Simulation summary

CsDyTe₄ (space group P4/nbm)
functional: r2SCAN+rVV10 shifted to the HSE06 gap
refractive index n (λ → ∞): 2.97
high-frequency dielectric constant: 8.82
n(589 nm): 3.96
optical anisotropy Δn in the long-wavelength limit: 0.826
Δn(589 nm): 1.869
direct absorption edge (α = 1 μm⁻¹): 1.93 eV

KScGe2Cl8 (space group P-1)
functional: r2SCAN+rVV10
hull distance: 48 meV atom⁻¹
cohesive energy Ec: 3.65 eV atom⁻¹
ρ: 2.66 g/cm3